Computed values

YHf2Au7 (P4/nmm), (110) surface
functional: learned potential, on a structure that it relaxed and DFT didn't
oxygen adsorption energy predicted by a machine-learning interatomic potential on a structure optimised by the potential rather than by DFT: -0.79 eV